First-principles data

formula; space group; functional; unit-cell volume (hexagonal axes) [Å³]; number of atoms in the cell; volume per atom [Å³]
intermetallic MoPd2; R-3m; BEEF-vdW; 141.0; 9; 15.67